Cs2MoI4Cl2 [P-1] was studied in r2SCAN+U+rVV10, where its electron mass (at 13° from [1−10]) equals 0.55 m_e, its electron mass (at 22° from [110]) equals 1.6 m_e and its electron mass (at 12° from the normal to the ab plane) equals 13 m_e.